Fm-3m Ag(111) on R-3m Sr3V2O8(0001) by r²SCAN+rVV10 => d_min (film–substrate) 2.65 Å, interface dipole 2.06 eV